Simulation summary

| Crystal | Symmetry | Case | Method | Strain perpendicular to the (0001) plane [%] |
|---|---|---|---|---|
| Zr2S2SeTe | P3m1 | ε_biax = +1.5% in the (0001) plane | r2SCAN+D3(BJ) | -0.777 |
| NbRb3SeTe3 | R3m | ε_biax = -1.2% in the (0001) plane | DFT-r2SCAN | 0.956 |